Calculated properties

Within r2SCAN, orthorhombic CaFeO$_3$ (remark: the magnetic order is undecided) is found to have a magnitude of the spin polarization at the Fermi level of 2 %.

Within r2SCAN, Ce$_4$PdTl$_{12}$ [#229] is found to have a magnitude of the spin polarization at the Fermi level of 0.0 %.